Computed values

P-3m1 Ta2C(01-11) on P63/mmc K3As(10-10), fit 2 | r2SCAN+rVV10 with HSE06 band edges (remark: this method failed a lab check: a barrier's change between two metals on one substrate) | n-type Schottky barrier: -0.224 eV | p-type Schottky barrier: 0.953 eV
I4mm Pb2ZrTiO6(110) [perovskite (100)] on I-42d AgAlS2(101) | r2SCAN+rVV10 with HSE06 band edges | valence band discontinuity ΔE_v (positive if higher in the film): -1.16 eV